We ran a calculation of effective masses (r2SCAN on HSE06's structure, without spin-orbit coupling) on rhombohedral yttrium indium oxide (No. 148) and found that its avg. m_h* is 2.42 m₀, its DOS effective mass of electrons m_de is 0.40 m₀, its minimum directional electron effective mass is 0.40 m₀, its electron effective mass in the heaviest direction is 0.41 m₀, its interband spacing to the next-higher band at the electron band edge is 2.45 eV and its DOS effective mass m_d* for holes is 12.66 m₀. When iron vanadate-IV is calculated with r2SCAN+U, averaged at 300 K, the avg. m_h* is 1.88 m₀. When tetragonal BrI₄KSn₂ (No. 140) is calculated with r2SCAN+rVV10, averaged at 300 K, the avg. m_h* is 1.53 m₀. We ran a calculation of effective masses (r2SCAN on HSE06's structure, without spin-orbit coupling) on normal spinel magnesium gallate and found that its avg. m_h* is 3.05 m₀, its DOS effective mass of electrons m_de is 0.31 m₀, its minimum directional electron effective mass is 0.31 m₀, its electron effective mass in the heaviest direction is 0.31 m₀, its interband spacing to the next-higher band at the electron band edge is 2.86 eV and its DOS effective mass m_d* for holes is 8.27 m₀. When trigonal Bi₂Mn₂Te₅ (No. 164) is calculated with r2SCAN+rVV10, averaged at 300 K, the avg. m_h* is 0.58 m₀. When triclinic Br₂CaINa (No. 2) is calculated with r2SCAN+rVV10, averaged at 300 K, the avg. m_h* is 2.05 m₀. When monoclinic Cd₂Cl₆Hg (No. 12) is calculated with r2SCAN+D4, averaged at 300 K, the avg. m_h* is 2.59 m₀. We ran r2SCAN, averaged at 300 K on rhombohedral Au₃Rb₃Sb₂ (No. 166) and found that its avg. m_h* is 0.567 m₀.